With r²SCAN, we obtain for Sc4PS3 (space group #221) a mean atoms-in-molecules (AIM) basin volume for Sc of 10.6 Å³, a mean atoms-in-molecules (AIM) basin volume for P of 26.9 Å³ and a mean atoms-in-molecules (AIM) basin volume for S of 24.6 Å³.

Calculations on Fe5RuIr6 (space group Immm) with r²SCAN yield a mean atoms-in-molecules (AIM) basin volume for Fe of 9.5 Å³, a mean atoms-in-molecules (AIM) basin volume for Ru of 13.2 Å³ and a mean atoms-in-molecules (AIM) basin volume for Ir of 16.8 Å³.

Calculations on CsIO4 (space group #62) with r²SCAN yield a mean atoms-in-molecules (AIM) basin volume for Cs of 35.8 Å³, a mean atoms-in-molecules (AIM) basin volume for I of 13.3 Å³ and a mean atoms-in-molecules (AIM) basin volume for O of 19.4 Å³.

Calculations on C2H7NaO4S2 (space group #33) with r2SCAN+rVV10 yield a mean atoms-in-molecules (AIM) basin volume for Na of 8.1 Å³, a mean atoms-in-molecules (AIM) basin volume for H of 5.6 Å³, a mean atoms-in-molecules (AIM) basin volume for C of 8.9 Å³, a mean atoms-in-molecules (AIM) basin volume for O of 17.9 Å³ and a mean atoms-in-molecules (AIM) basin volume for S of 17.5 Å³.